First-principles data

Within PBEsol, CsCl-type CoSi [Pm-3m] is found to have a unit-cell volume (Z = 1) of 20.88 Å³.
Within HSE06, Au3VS3Se [R3m, No. 160] is found to have a unit-cell volume (hexagonal axes) of 620.8 Å³, a number of formula units Z of 3 and a volume per atom of 25.87 Å³.
AlB5Sb6 [Amm2, No. 38] was studied in PET-MAD-S 1.6+D3(BJ) (machine-learned potential), where its unit-cell volume (24 atoms) equals 573.3 Å³ and its volume per atom equals 23.89 Å³.
Within GFN1-xTB (tight binding), Ge3Si [R3m] is found to have a unit-cell volume (hexagonal axes) of 284.9 Å³ and a number of formula units Z of 3.
Within r2SCAN, VFe3Ni12 [P4/mmm, No. 123] is found to have a unit-cell volume (16 atoms) of 173.8 Å³ and a volume per atom of 10.86 Å³.
Within PBEsol, KBaSb [P-62m, No. 189] is found to have a unit-cell volume of 353.7 Å³ and a number of formula units Z of 3.
SrCaMg5Ag [Pm, No. 6] was studied in PBEsol, where its unit-cell volume equals 210.2 Å³ and its number of atoms in the cell equals 8.
TbHfTaN4 [Pbca, No. 61] was studied in r2SCAN, where its unit-cell volume equals 687.7 Å³ and its number of formula units Z equals 8.